{"formula": "MgGa2SnN4", "sg": "Pmm2", "xc": "HSE06", "density [g/cm³]": 5.574, "mean distance to the nearest neighbour [Å]": 1.969}
{"formula": "amorphous 92.5SiO₂-7.5Na₂O (mol%)", "xc": "r2SCAN+rVV10", "remark": "a learned potential made the glass", "density [g/cm³]": 2.287, "Young's modulus [GPa]": 61.150, "mean coordination of the cations": 4.148, "mean bond length [Å]": 1.757, "formation energy [eV/atom]": -2.913}
{"formula": "ZnTa2O5", "sg": "P21/c", "xc": "r2SCAN", "density [g/cm³]": 8.26, "energy above competing phases [meV/atom]": 68, "cohesive energy [eV/atom]": 6.58, "states at Fermi level [per eV per atom]": 0.22}
{"formula": "Ga₃PAsN", "sg": "No. 44", "xc": "r2SCAN", "density [g/cm³]": 5.167, "mean distance to the nearest neighbour [Å]": 2.212, "lattice constant a [Å]": 3.701, "lattice constant b [Å]": 3.702, "lattice constant c [Å]": 15.44, "mean distance from the N site to its 4 nearest neighbours [Å]": 2.088}
{"formula": "Cd₃GaSbTe₃", "sg": "No. 160", "xc": "r2SCAN+rVV10", "density [g/cm³]": 5.71, "energy above competing phases [meV/atom]": 73, "cohesive energy [eV/atom]": 2.53}
{"formula": "a-As₃₀Se₇₀", "xc": "r2SCAN+rVV10", "remark": "a learned potential made the glass", "density [g/cm³]": 4.37}
{"formula": "Tl6Ti2O6S", "sg": "Pmmn", "xc": "r2SCAN+rVV10", "density [g/cm³]": 7.32, "energy above competing phases [meV/atom]": 29, "cohesive energy [eV/atom]": 4.67}
{"formula": "CdInNO", "sg": "Pmc21", "xc": "r2SCAN", "density [g/cm³]": 6.658, "mean distance to the nearest neighbour [Å]": 2.140, "lattice constant a [Å]": 3.598, "lattice constant b [Å]": 6.184, "lattice constant c [Å]": 5.767, "mean distance from the Cd site to its 4 nearest neighbours [Å]": 2.237}